[DFT (r2SCAN)] Ta2Ir2GaAs (I-42d): net magnetic moment = 0.00 μB per formula unit
[DFT (r2SCAN)] chalcopyrite lithium indium telluride (I-42d): total magnetic moment per formula unit = 0.00 μB
[DFT (r2SCAN)] Re6CN (P-6m2): total spin moment = 0.00 μB/formula unit
[r2SCAN+rVV10] Sb2(PO4)2(P2O7) (P-3): magnetic moment = 0.00 μB/formula unit
[DFT (PBEsol)] BaEu3Zn2 (P4mm) (remark: another spin order may be lower): net magnetic moment = 21.84 μB/formula unit
[r2SCAN+rVV10] Hf2Se3S3 (Pm): net magnetic moment = 0.00 μB per formula unit
[DFT (PBEsol)] MnPdOSe (Cm): magnetic moment = 0.00 μB/formula unit
[DFT (r2SCAN)] ReMnIr6 (P4/mmm): magnetic moment = 0.00 μB/formula unit
[DFT (PBEsol)] Ti3Cu4 (I4/mmm): total moment μ_tot = 0.32 μB per formula unit
[DFT (r2SCAN)] KBa23Bi15O60(SO4) (R3m): net moment per formula unit = 0.00 μB
[r2SCAN+rVV10] TaMoSe4 (P-1): net moment per formula unit = 0.00 μB
[DFT (PBE)] Ho2MgSi2 (P4/mbm) (remark: 4f moments left out): total magnetic moment per formula unit = 0.00 μB